Within r2SCAN shifted to the HSE06 gap, CuScSe<sub>2</sub> [C2/m] is found to have a static refractive index n(0) of 3.07, a high-frequency relative permittivity of 9.41, a RI at 589 nm of 3.76, an optical anisotropy Δn in the long-wavelength limit of 0.076, an optical birefringence at 589 nm of 0.351 and a direct absorption edge (α = 1 μm⁻¹) of 1.51 eV.
Within r2SCAN+rVV10 with HSE06 band edges, hexagonal BaAgP (10-10)/chalcopyrite AgInTe<sub>2</sub> (001) is found to have a valence-band offset (film minus the substrate) of 0.506 eV and a conduction-band offset (film minus the substrate) of 0.444 eV.
Within DFT (PBEsol), a (100)-oriented surface of SrNi<sub>2</sub>Sb<sub>2</sub> [P4/nmm] (slab thickness = 6.7 Å) is found to have a specific surface energy of 0.87 J/m^2.
A (210)-oriented surface of ScGa<sub>3</sub>N<sub>4</sub> [Pmn2<sub>1</sub>] was studied in DFT (r2SCAN), where its specific surface energy equals 1.67 J/m^2.
BaY4Te6 [Cmcm] was studied in r2SCAN+rVV10, where its E<sub>f</sub> equals -1.73 eV/atom.
Within DFT (r2SCAN), Li<sub>3</sub>Tb<sub>2</sub>YSe<sub>6</sub> [C2/m] is found to have a number of electrons in occupied 5d states per Tb atom of 1.8, a number of electrons in occupied 4d states per Y atom of 1.8, a number of electrons in occupied 4p states per Se atom of 4.9 and an occupied Se 4p band center relative to the valence band maximum of -1.86 eV.
AgMnF4 [I41md] was studied in r2SCAN+U, where its mean Mn spin magnetic moment including the spin polarization it induces equals 4 μB.
NdAg2Si2 [I4/mmm] was studied in DFT (r2SCAN), where its ω<sub>p</sub> (E ∥ a) equals 4.5 eV and its c-axis plasma frequency equals 4.1 eV.